Calculated properties

| crystal | symmetry | theory | remark | total spin moment [μB per formula unit] |
|---|---|---|---|---|
| CeIrCoO6 | P312 | GGA-PBEsol | another spin order may be lower | 1.96 |
| orthorhombic Ag2GeS2Te | Imm2, orthorhombic | r2SCAN+rVV10 | - | 0.00 |
| orthorhombic SrTaO2N (strontium tantalum oxynitride) | P2_12_12_1, orthorhombic | r2SCANh | - | 0.00 |
| orthorhombic Cs4S11Ta2 | Pca2_1, orthorhombic | r2SCAN+rVV10 | - | 0.00 |
| Mg2Sb2O7 | P-1 | r²SCAN | - | 0.00 |
| orthorhombic Li2MnNO3P | Pmn2_1, orthorhombic | r2SCAN+rVV10 | - | 0.00 |
| K2Ti(OH)6 | R-3 | r²SCAN | - | 0.00 |
| hexagonal AlU2 | P6/mmm, hexagonal | r²SCAN | the magnetic order is undecided | 0.00 |
| alpha-tungsten monoboride | I4_1/amd, tetragonal | GGA-PBE | - | 0.00 |
| tetragonal GaNi3Pt4 | I4/mmm, tetragonal | MS-PBEl | - | 3.31 |
| tetragonal Bi3Ca4LaO | P4/mmm, tetragonal | r²SCAN | - | 0.00 |
| monoclinic CdMg7S24Zn16 | Pm, monoclinic | r2SCANh | - | 0.00 |